* BaSn3S4 (Pm): r²SCAN+rVV10 and r²SCAN most intense Raman peak 183 1/cm, integrated intensity of the strongest Raman line as a percentage of the total 21, Raman scattering efficiency of the most intense mode 8700 ×10⁻⁹ per cm per sr, spectrally integrated Raman efficiency (all bands) 42000 ×10⁻⁹ per cm per sr, orientationally averaged clamped-ion permittivity 9.74
* B3 MgSe: r²SCAN+rVV10 and r²SCAN most intense Raman peak 277 1/cm, integrated intensity of the strongest Raman line as a percentage of the total 100, Raman scattering efficiency of the most intense mode 30 ×10⁻⁹ per cm per sr, spectrally integrated Raman efficiency (all bands) 30 ×10⁻⁹ per cm per sr, orientationally averaged clamped-ion permittivity 4.24 [expt.: MgSe (rock-salt, Fm-3m): electronic permittivity = 5.95]
* Sr2ZnAsP (Cmc21): r²SCAN+rVV10 and r²SCAN most intense Raman peak 105 1/cm, integrated intensity of the strongest Raman line as a percentage of the total 21, Raman scattering efficiency of the most intense mode 860 ×10⁻⁹ per cm per sr, spectrally integrated Raman efficiency (all bands) 4200 ×10⁻⁹ per cm per sr, orientationally averaged clamped-ion permittivity 8.70
* Cu4HfSe4 (I-42m): r2SCAN meta-GGA most intense Raman peak 251 1/cm, integrated intensity of the strongest Raman line as a percentage of the total 41, Raman scattering efficiency of the most intense mode 4300 ×10⁻⁹ per cm per sr, spectrally integrated Raman efficiency (all bands) 10000 ×10⁻⁹ per cm per sr, orientationally averaged clamped-ion permittivity 8.20
* Sr7Sn(BO3)6 (R-3): r2SCAN meta-GGA most intense Raman peak 351 1/cm, integrated intensity of the strongest Raman line as a percentage of the total 24, Raman scattering efficiency of the most intense mode 38 ×10⁻⁹ per cm per sr, spectrally integrated Raman efficiency (all bands) 150 ×10⁻⁹ per cm per sr, orientationally averaged clamped-ion permittivity 2.97
* monoclinic HfMo2O8 (C2/c): r2SCAN meta-GGA most intense Raman peak 1002 1/cm, integrated intensity of the strongest Raman line as a percentage of the total 21, Raman scattering efficiency of the most intense mode 450 ×10⁻⁹ per cm per sr, spectrally integrated Raman efficiency (all bands) 2200 ×10⁻⁹ per cm per sr, orientationally averaged clamped-ion permittivity 4.47
* Li2SrSiO4 (P3121): r2SCAN meta-GGA most intense Raman peak 816 1/cm, integrated intensity of the strongest Raman line as a percentage of the total 52, Raman scattering efficiency of the most intense mode 34 ×10⁻⁹ per cm per sr, spectrally integrated Raman efficiency (all bands) 66 ×10⁻⁹ per cm per sr, orientationally averaged clamped-ion permittivity 2.83
* Ti3GeO8 (C222): r2SCAN meta-GGA most intense Raman peak 176 1/cm, integrated intensity of the strongest Raman line as a percentage of the total 22, Raman scattering efficiency of the most intense mode 750 ×10⁻⁹ per cm per sr, spectrally integrated Raman efficiency (all bands) 3400 ×10⁻⁹ per cm per sr, orientationally averaged clamped-ion permittivity 5.42
* beta-GaO(OH): r2SCAN meta-GGA most intense Raman peak 2777 1/cm, integrated intensity of the strongest Raman line as a percentage of the total 39, Raman scattering efficiency of the most intense mode 89 ×10⁻⁹ per cm per sr, spectrally integrated Raman efficiency (all bands) 230 ×10⁻⁹ per cm per sr, orientationally averaged clamped-ion permittivity 3.64
* alpha-Ba2P2O7: r2SCAN meta-GGA most intense Raman peak 1043 1/cm, integrated intensity of the strongest Raman line as a percentage of the total 25, Raman scattering efficiency of the most intense mode 38 ×10⁻⁹ per cm per sr, spectrally integrated Raman efficiency (all bands) 150 ×10⁻⁹ per cm per sr, orientationally averaged clamped-ion permittivity 2.62
* Ag2ScAlTe4 (I-4): r²SCAN+rVV10 and r²SCAN most intense Raman peak 125 1/cm, integrated intensity of the strongest Raman line as a percentage of the total 43, Raman scattering efficiency of the most intense mode 2600 ×10⁻⁹ per cm per sr, spectrally integrated Raman efficiency (all bands) 6000 ×10⁻⁹ per cm per sr, orientationally averaged clamped-ion permittivity 7.71
* BiNbO4 (Pnna): r2SCAN meta-GGA most intense Raman peak 620 1/cm, integrated intensity of the strongest Raman line as a percentage of the total 33, Raman scattering efficiency of the most intense mode 2100 ×10⁻⁹ per cm per sr, spectrally integrated Raman efficiency (all bands) 6100 ×10⁻⁹ per cm per sr, orientationally averaged clamped-ion permittivity 5.54
* CuBO2 (I-42d): r2SCAN meta-GGA most intense Raman peak 147 1/cm, integrated intensity of the strongest Raman line as a percentage of the total 57, Raman scattering efficiency of the most intense mode 190 ×10⁻⁹ per cm per sr, spectrally integrated Raman efficiency (all bands) 340 ×10⁻⁹ per cm per sr, orientationally averaged clamped-ion permittivity 4.32
* CaLaAsS (R3m): r²SCAN+rVV10 and r²SCAN most intense Raman peak 166 1/cm, integrated intensity of the strongest Raman line as a percentage of the total 27, Raman scattering efficiency of the most intense mode 2000 ×10⁻⁹ per cm per sr, spectrally integrated Raman efficiency (all bands) 7400 ×10⁻⁹ per cm per sr, orientationally averaged clamped-ion permittivity 8.05
* K3VO(CO3)(O2)2 (Cm): r2SCAN meta-GGA most intense Raman peak 497 1/cm, integrated intensity of the strongest Raman line as a percentage of the total 15, Raman scattering efficiency of the most intense mode 50 ×10⁻⁹ per cm per sr, spectrally integrated Raman efficiency (all bands) 350 ×10⁻⁹ per cm per sr, orientationally averaged clamped-ion permittivity 2.55
* Y2O2(SeO4) (I41/acd): r2SCAN meta-GGA most intense Raman peak 809 1/cm, integrated intensity of the strongest Raman line as a percentage of the total 50, Raman scattering efficiency of the most intense mode 650 ×10⁻⁹ per cm per sr, spectrally integrated Raman efficiency (all bands) 1300 ×10⁻⁹ per cm per sr, orientationally averaged clamped-ion permittivity 3.74